DFT results

Task: estimate the PET-OMAD-S (machine-learned potential) result for GaInN2 (P-4m2, tetragonal).
Answer: cell volume V 53.38 Å³ and number of atoms in the cell 4

Q: What does r²SCAN give for RuThAsN (P4/nmm, tetragonal)?
A: The cell volume V (Z = 2) is 143.8 Å³ and the volume per atom is 17.98 Å³.